Calculated properties

Within r2SCAN, Ba<sub>2</sub>MgPt<sub>3</sub>Sn<sub>4</sub> [P-4m2] is found to have a theoretical band gap of 0.00 eV.